r2SCAN+rVV10 run on Mg3TeO6 (space group R3, No. 146) finished: volume of the unit cell (hexagonal axes, Z = 3) = 315.0 Å³, volume per atom = 10.50 Å³
LAK run on Sc2IrCu intermetallic (space group Fm-3m, No. 225) finished: volume of the unit cell (16 atoms) = 277.8 Å³
r2SCAN meta-GGA run on Ga2TaO5 (space group P1) finished: volume of the unit cell (64 atoms) = 741.8 Å³
r2SCAN meta-GGA run on Sr2Pt2InSn3 (space group Cm) finished: volume of the unit cell (16 atoms) = 399.6 Å³